DFT results

Compound; Space group; Case; Functional; Result
Ce3AlVS7; P63; at 300 K; r2SCAN; "frequency at 50% cumulative lattice thermal conductivity for 100 nm grains 47 1/cm; frequency at 90% cumulative lattice thermal conductivity for 100 nm grains 153 1/cm"
MoNbS4; P2/m, No. 10; -; r2SCAN+D3(BJ); atomic volume 19 Å^3/atom